Compound; Symmetry; Method; Shifted branch-point energy relative to the valence band maximum [eV]
AlAs3Ca3; Pnma; derived from HSE06 and from an estimate of the branch point (r2SCAN); 0.655